We ran r2SCAN on CaScCu4 (F-43m) and found that its mean Bader basin volume (Ca) is 12.6 Å³, its mean Bader basin volume (Sc) is 12.7 Å³ and its mean Bader basin volume (Cu) is 17.4 Å³.
When MnF2·2H2O (C2/m) is calculated with r²SCAN+U+rVV10, the field gradient Vzz (Mn) is 3.15 ×10²¹ V/m², the field gradient's asymmetry (Mn) is 0.76, the quadrupole coupling size (Mn) is 25.1 MHz, the highest NQR line (Mn) is 6.92 MHz, the field gradient Vzz (O) is -14.7 ×10²¹ V/m² and the field gradient's asymmetry (O) is 0.64.
We ran HSE06 on NaCrF4 (P2_1/c) and found that its free path beyond which half of the heat is carried at 300 K by the Boltzmann equation in HSE06 is 3.3 nm, its share of the heat-carrying phonons' scattering that is by four-phonon collisions at 300 K by the Boltzmann equation in HSE06 is 19.8 % and its rise in the lattice thermal conductivity in HSE06 at 300 K with one isotope of each element is 0.09 %.
We ran r2SCAN on Y7Ni2Se2 (Imm2) and found that its electrons per atom (filled shells, Y 4d) is 2.1, its band centre from the Fermi level (filled shells, Y 4d) is -1.72 eV, its electrons per atom (filled shells, Ni 3d) is 8.8, its band centre from the Fermi level (filled shells, Ni 3d) is -2.02 eV, its electrons per atom (filled shells, Se 4p) is 4.7 and its band centre from the Fermi level (filled shells, Se 4p) is -4.62 eV.
We ran r²SCAN with HSE06 band edges on a Cu-on-Si substitution (Cu_Si) in sinoite (disilicon dinitride oxide) and found that its transition level above valence band (+1/0) is 0.48 eV, its transition level below conduction band (+1/0) is 6.12 eV, its transition level above valence band (0/-1) is 1.67 eV, its transition level below conduction band (0/-1) is 4.94 eV, its transition level above valence band (-1/-2) is 3.13 eV and its transition level below conduction band (-1/-2) is 3.48 eV.
We ran r²SCAN+rVV10 on C19H15F3N2 (P-1) and found that its electrons per atom (filled shells, F 2p) is 5.1 and its band centre from the valence band top (filled shells, F 2p) is -6.74 eV.
When SrNb(PO4)2 (C2/m) is calculated with r2SCAN, the mean spins with what they induce (Nb) is 1 μB.
We ran r²SCAN+D3(BJ) on Hf2Zr2S3Se5 (P3m1) and found that its lattice constant a is 3.723 Å, its lattice constant c is 24.29 Å, its density is 5.869 g/cm³, its mean distance to the nearest neighbour is 2.615 Å, its shortest distance from Hf to its first shell of neighbours is 2.548 Å and its longest distance from Hf to its first shell of neighbours is 2.674 Å.
When P-4m2 InGaP2(112) [zincblende (110)] on R-3m RbLaSe2(10-14) is calculated with r²SCAN+rVV10, the work of separation is 0.411 J/m², the shortest distance across is 2.71 Å and the interface dipole is 1.08 eV.
When I-42d CuGaTe2(110) on I-42d CuAlTe2(110) is calculated with HSE06, the valence offset (film less substrate) is 0.24 eV.
We ran r²SCAN with spin–orbit coupling on Sr2MnGaO5 (Fmmm) and found that its orbital moments (spins along c, Mn) is -0.023 μB.
We ran r²SCAN+rVV10 on LiZnGaSi3S3 (P2/m) and found that its density is 3.00 g/cm³, its energy above competing phases is 26 meV/atom and its cohesive energy is 4.05 eV/atom.